| crystal | space group | system | functional | result |
|---|---|---|---|---|
| LaS2 | Pnma | O on S's site, site 8d at 0.13 0.57 0.24, in the growth that favours it most | r2SCAN with HSE06 band edges | formation energy with Fermi level in mid gap 1.31 eV |
| In₃SbS₃ | Cm | - | DFT-HSE06 | theoretical band gap 0.6 eV |